Simulation summary

Compound	Symmetry	Case	Functional	Remark	Result
Cu3Ir4Si2	P-3m1	-	HSE	-	calculated band gap 0.00 eV
Ti2CoS3	P6322	-	PET-OMat-S (machine-learned potential)	not the ground state; doubtful: the cell and its end members may not have kept one structure	alloy formation enthalpy from the P63/mmc parent compounds TiS and CoS 50.34 meV atom⁻¹
CeAm2TaO6	P21/c	-	r²SCAN+U	-	n(Am 5f) per atom summed over filled states 6.8; VBM-referenced center of mass of the occupied Am 5f partial DOS -0.20 eV; n(Ta 5d) per atom summed over filled states 2.4; VBM-referenced center of mass of the occupied Ta 5d partial DOS -6.71 eV; n(O 2p) per atom summed over filled states 4.8; VBM-referenced center of mass of the occupied O 2p partial DOS -5.35 eV
CaAl2Si2-type BaCd2As2	-	cadmium-on-arsenic antisite defect	DD-RSH-CAM	further charges may be stable	(0/−) level relative to the valence band maximum 0.93 eV; (0/−) level's depth below the conduction band minimum 0.11 eV
Sr2Ni3Al9	C2/c	-	r²SCAN	-	Sr-site Vzz 0.66 ×10²¹ V/m²; ηQ(Sr) 0.68; magnitude of e²qQ/h at the Sr site 4.86 MHz; Sr NQR frequency ν_NQR (highest line) 0.780 MHz
ScAlN2	P3m1	-	TASK	-	calculated min. direct gap 4.194 eV
Ti2AuC	R3m	-	r²SCAN	-	heat of formation -0.74 eV per atom
CaAgBi	P-6m2	-	GGA-PBEsol	-	mean atomic volume 26.1 A^3/atom
P-6m2 TaN(10-11) on P-421m BaSe3(101)	-	-	r²SCAN+rVV10 with HSE06 band edges	this method failed a lab check: a barrier's change between two metals on one substrate	ΦBn 0.70 eV; ΦBp 1.16 eV
MgNi2Ge	Pnma	(1 1 0) face, nonmagnetic calculation	r²SCAN	-	WF 4.38 eV
MgZnO2	I-42d	-	r²SCAN	-	crystal density 4.28 g/cm^3; formation energy with respect to competing phases 69 meV atom⁻¹; cohesion energy 4.45 eV per atom
Rb2PtCl6	Fm-3m	O on Cl's site	r²SCAN+rVV10 with HSE06 band edges	-	(0/−) level relative to the valence band maximum 3.07 eV; (0/−) level's depth below the conduction band minimum 0.09 eV
CaYPt2	P4/mmm	(1 1 0) face, t_film = 4.9 Å	vdW-DF-C09	-	calculated band gap 0.00 eV
NiSbF	Pmmn	-	r²SCAN	-	ħω_p 4.84 eV; rms electron group velocity at EF 5.79 ×10⁵ m/s; ρλ 13.2 ×10⁻¹⁶ Ω m²; minimum plasma energy ħω_p 2.97 eV; plasma frequency along the direction where it is highest 5.56 eV; ρλ along the most favorable axis 10.5 ×10⁻¹⁶ Ω m²
Y2NiPdGa4	Amm2	-	r²SCAN	-	width of the hyperbolic region 0.00 eV; interband ε2 averaged over 800–2500 nm 27
MgIrGe	P-62m	-	r²SCAN	-	reflectivity for light of wavelength 450 nm 47 %; reflectivity for light of wavelength 550 nm 59 %; reflectivity for light of wavelength 633 nm 55 %; reflectivity for light of wavelength 650 nm 54 %
Cs2GeF4	P21/m	-	r²SCAN	-	energy above the ground-state hull 102 meV atom⁻¹; cohesion energy 3.91 eV per atom; crystal density 3.28 g/cm^3
BaAgPTe4	I-4	-	HSE	-	mean atomic volume 40.3 A^3/atom
Y2MnFe3Ge4	C222	-	r²SCAN	-	calculated band gap 0.00 eV
CaSc2O4	Cmcm	-	DD-PBE0+SOC	-	calculated min. direct gap 5.325 eV
ErPd2Ge	Pnma	-	r²SCAN	-	absorption cross section per unit volume of a small sphere in water from 400 to 700 nm 16 μm²/μm³; absorption cross section per unit volume of a small sphere in water from 700 to 1350 nm 4.8 μm²/μm³
CuSi2P3	Cc	arsenic at the silicon position, 4a site at (0.48, 0.08, 0.5)	HSE	-	(+/0) level relative to the valence band maximum 0.84 eV; (+/0) level's depth below the conduction band minimum 0.14 eV
V2W3Cr4	P-3m1	-	r²SCAN	-	n(V 3d) per atom summed over filled states 3.8; occupied V 3d band centre relative to EF -1.81 eV; n(W 5d) per atom summed over filled states 5.0; occupied W 5d band centre relative to EF -2.74 eV; n(Cr 3d) per atom summed over filled states 5.2; occupied Cr 3d band centre relative to EF -1.91 eV
RbAlSe2	Fddd	-	r²SCAN+rVV10	-	mean atomic volume 30.8 A^3/atom
YPd4Ag	F-43m	-	HISS	-	mean atomic volume 17.6 A^3/atom
CeTh7O16	R-3m	-	r²SCAN	-	mean atomic volume 14.5 A^3/atom
NiTe4O12	P1	-	r²SCAN+U	-	bandgap calculated with spin–orbit coupling (SOC) 0.69 eV
AgMg2WO6	P1	-	HSE	-	calculated band gap 1.37 eV
C14H10Cl2N2	P21/c	-	r²SCAN+rVV10	-	energy above the ground-state hull 355 meV atom⁻¹; cohesion energy 5.10 eV per atom; crystal density 1.57 g/cm^3
Li3SbO3	I-43m	-	r²SCAN shifted to the HSE06 gap	-	refractive index extrapolated to infinite wavelength 2.02; electronic contribution to the dielectric constant 4.09; index of refraction n for 589 nm light 2.11; Abbe number 15; optical absorption edge at 1 μm⁻¹ (direct transitions only) 4.09 eV; calculated absorption edge offset above Eg 0.14 eV
V4WIr5	P4/mmm	-	r²SCAN	-	real part of the dielectric constant at a wavelength of 633 nm 11; imaginary dielectric function ε2(633 nm) 32
YHfF7	P21	-	r²SCAN	-	spontaneous polarization 0.0 μC cm⁻²; barrier height for polarisation switching, upper bound 0.3 meV atom⁻¹; upper bound on the polar well depth 0.3 meV atom⁻¹; E_nonpolar − E_polar 0.3 meV atom⁻¹